DFT results

Fm-3m Cu(110) on F-43m BeSe(110); r²SCAN+rVV10 (remark: this method failed a lab check: work of separation); interfacial work of separation 1.14 J m-2
rock-salt indium(II) telluride; the Boltzmann equation for a metal (on r²SCAN's electron-phonon coupling, with PBEsol's spin-orbit correction); r2SCAN electron mean free path at 300 K, including any spin-orbit correction 5.2 nm; resistivity due to phonon scattering at 300 K, calculated with the r2SCAN functional and any correction for spin-orbit interaction 24.54 micro-ohm cm; 300 K resistivity of 8-nm-wide square nanowires from r2SCAN, corrected for spin-orbit interaction where applicable 34.8 micro-ohm cm; Drude relaxation time at 300 K (r2SCAN, with any spin-orbit correction) 4.6 fs; resistivity anisotropy ρ_max/ρ_min (r2SCAN, with any spin-orbit correction) 1.00; phonon-limited resistivity at 300 K along the most conductive direction (r2SCAN, with any spin-orbit correction) 24.54 micro-ohm cm
amorphous Ge14Sb11Te75; r²SCAN+rVV10 (remark: a learned potential made the glass); mass density 5.652 g/cm^3; Young's modulus (Y) 21.138 GPa; average coordination number Z 2.588; bond length (mean) 2.792 Å; energy of formation ΔEf 0.059 eV/atom
BPd2 in Pnnm; r²SCAN; fraction of the positive contribution to thermal expansion canceled by modes with negative Grüneisen parameters at 300 K (r2SCAN) 0.00 %; mean linear thermal expansion coefficient at 300 K within the full quasi-harmonic approximation (r2SCAN) 9.9 ppm/K
Cd3MgTe4 in Pmn21; r²SCAN; volume 34.9 Å³/atom
Ge2Ni6Si in P-6; GGA-PBEsol; room-temperature resistivity 14.3 micro-ohm cm
pyrite-type GeN2 in Pa-3, Va_Ge; r²SCAN with HSE06 band edges; unpaired electron count at charge -1 3; unpaired electron count at charge -2 2; unpaired electron count at charge -3 1; unpaired electron count at charge -4 0.00
Ag2In2Se3Te in C2, holes; HSE06 + SOC; largest ratio of power factor to scattering time at 300 K 5.7 ×10¹⁰ W/(m K² s); largest ratio of power factor to scattering time at 600 K 19 ×10¹⁰ W/(m K² s); largest ratio of power factor to scattering time at 900 K 34 ×10¹⁰ W/(m K² s)
Fe8SnZr3 in R3m; r²SCAN; unscreened plasma frequency 1.92 eV; Fermi-surface rms average of vF 2.52 ×10⁵ m/s; product of electrical resistivity ρ and carrier mean free path λ 36.7 ×10⁻¹⁶ Ω m²; ωp,min 1.91 eV; largest principal plasma frequency 1.95 eV; best-axis ρλ 35.6 ×10⁻¹⁶ Ω m²
Cl6MnTl2 in Fm-3m; PET-OMat-S (machine-learned potential); volume 27.5 Å³/atom
PtRh2V3 in P4/mmm; MACE-MPA-0 (machine-learned potential); arithmetic mean of the Voigt and Reuss shear moduli 102.6 GPa; Young's modulus (Voigt–Reuss–Hill average) 267.2 GPa; c11 407.6 GPa; c12 94.65 GPa; c13 159.6 GPa; c33 383.0 GPa
Cu2InGaSe4 in I-4, +2% uniaxial strain along [110], other dimensions held; r²SCAN; lowest q = 0 optical phonon frequency ν_opt (minus sign if imaginary) 60.65 cm⁻¹
Cs3NaPt2(CN)8·3H2O in C2/c; r²SCAN+rVV10; electron effective mass along [010] 0.28 m_e; effective mass of electrons in the [10−1] direction 4.1 m_e; electron effective mass along a direction 4° from [101] 9.6 m_e
IrNi4 in I4/m; r²SCAN; volume magnetization μ0M 0.78 T; spin polarisation P(EF) -70 %
Cu2RuZn5 in I4/mmm; r²SCAN; 4d-projected electron count per Ru site in the occupied bands 8.1; Ru 4d-band center vs. EF (occupied states) -2.12 eV; 3d-projected electron count per Cu site in the occupied bands 9.8; Cu 3d-band center vs. EF (occupied states) -3.45 eV; 3d-projected electron count per Zn site in the occupied bands 10; Zn 3d-band center vs. EF (occupied states) -7.72 eV
Cs3F8Hg2Na in P-3m1; HSE; theoretical band gap 4.71 eV